First-principles data

HSE06 predicts that BaCaFeF$_{7}$ [#14] has a theoretical band gap of 5.2 eV. HSE06 predicts that Ag$_{2}$ZnSiO$_{4}$ [#121] has a theoretical band gap of 2.0 eV. r2SCAN gives CaScIrO6 [P-31c] a theoretical band gap of 0.0 eV. HSE06 predicts that AuAs$_{2}$ [#58] has a theoretical band gap of 0.0 eV. r2SCAN predicts that SrGeIrO$_{6}$ [#149] has a theoretical band gap of 0.6 eV. HSE06 gives Lu2Mn2O7 [Fd-3m] a theoretical band gap of 2.8 eV. r2SCAN gives Ag$_{3}$RhF$_{6}$ [#12] a theoretical band gap of 1.2 eV. HSE06 gives Li2SrSiTe4 [No. 121] a theoretical band gap of 1.3 eV. HSE06 gives SrAs [P-62m] a theoretical band gap of 0.7 eV. HSE06+D3(BJ) gives Zr$_{2}$SnSSe$_{5}$ [#8] a theoretical band gap of 0.6 eV. r2SCAN predicts that a (1 0 0)-oriented MoCo$_{2}$Ni surface [#119] (3.5 Å thick film) has a theoretical band gap of 0.0 eV. r²SCAN+rVV10 predicts that cadmium carbodiimide [#166] (+1.5% [11$\bar{2}$0] uniaxial strain, lateral dimensions fixed) has a theoretical band gap of 2.7 eV. r²SCAN+rVV10 gives PtZr$_{6}$Br$_{15}$ [#229] a theoretical band gap of 0.0 eV. r2SCAN predicts that RuCu$_{3}$Ga$_{5}$ [#119] has a theoretical band gap of 0.0 eV. r2SCAN predicts that SrPd$_{5}$Ge$_{3}$ [#63] has a theoretical band gap of 0.0 eV. r2SCAN predicts that Sr$_{6}$MnN$_{5}$ [#193] has a theoretical band gap of 1.1 eV. PBEsol gives Ge4 S1 Se1 Te2 [R3m] a theoretical band gap of 0.4 eV. HSE06 predicts that Tl$_{2}$SrP$_{2}$O$_{6}$ [#12] has a theoretical band gap of 4.5 eV.